First-principles data

Zr₂Rh₅GaB₂ in P4/mbm by DFT (r2SCAN) → cell volume V 269.0 Å³, number of formula units Z 2
CaZn₂P₂ in P-3m1 by DFT (r2SCAN) → unit cell volume 95.07 Å³, number of formula units Z 1
Cs₂TlAg₃Cl₆ in P4/mmm by r2SCAN+rVV10 → volume of the conventional unit cell (Z = 1) 389.3 Å³, volume per atom 32.44 Å³
La₄Pd₅Bi₄ in P-43m by DFT (r2SCAN) → unit cell volume 339.6 Å³, number of formula units Z 1, volume per atom 26.12 Å³
rock-salt vanadium monohydride by PET-OMat-S (machine-learned potential) → volume of the conventional unit cell 61.60 Å³, number of atoms in the cell 8, volume per atom 7.700 Å³
LuCoAl₄ in Cmcm by PET-OMat-S (machine-learned potential) → conventional cell volume 403.7 Å³, number of formula units Z 4
Pd₇InPo₂ in P4mm by DFT (r2SCAN) → unit cell volume (Z = 1) 182.1 Å³
Ca2NiGaO5 in Ima2 by DFT (r2SCAN) → unit cell volume 423.0 Å³, number of atoms in the cell 36
ThGeO4 in I41/amd by hybrid DFT (HSE06) → unit cell volume 343.4 Å³, number of atoms in the cell 24
GeZrO₄ in P-4m2 by DFT (PBE) → cell volume (Z = 1) 66.16 Å³
scheelite-type potassium periodate by DFT (PBE) → unit cell volume 448.6 Å³, number of formula units Z 4
Ca₂SbBr in R-3m by DFT (r2SCAN) → unit cell volume (hexagonal axes, 12 atoms) 386.0 Å³
LaFe₂P₂ in I4/mmm by DFT (PBE) → cell volume V (10 atoms) 160.4 Å³, volume per atom 16.04 Å³
potassium trihydrogen selenite in Pbcn by vdW-DF-cx → conventional cell volume (48 atoms) 628.8 Å³
ThZr3Pt4 in Pmc21 by DFT (r2SCAN) → unit-cell volume 328.0 Å³, number of formula units Z 2
zirconium monogermanide in Fm-3m by DFT-LDA → volume of the unit cell (8 atoms) 154.4 Å³
Co₃Al₃Cr₂O₁₂ in R-3 by r2SCAN+U → unit cell volume (hexagonal axes) 1062 Å³, number of formula units Z 6
Pt₂NiGa in Fmmm by DFT (r2SCAN) → unit cell volume (32 atoms) 438.7 Å³
Bi₂In₂Te₅ in P-3m1 by r2SCAN+rVV10 → unit cell volume (9 atoms) 293.2 Å³
MoPt in P4/mmm by EAM (force field) → unit cell volume (2 atoms) 31.59 Å³
quicklime in P6₃mc by r2SCAN+rVV10 → unit-cell volume (Z = 4) 128.9 Å³, volume per atom 16.11 Å³
VMoNi₈ in P4/m by DFT (r2SCAN) → volume of the unit cell (10 atoms) 110.6 Å³
Hf2Co5AlB2 in P4/mbm by DFT (r2SCAN) → unit cell volume (20 atoms) 225.8 Å³
ordered ZrSe₀.₂₅S₀.₇₅ in I4mm by GFN1-xTB (tight binding) → cell volume V 326.5 Å³, number of atoms in the cell 16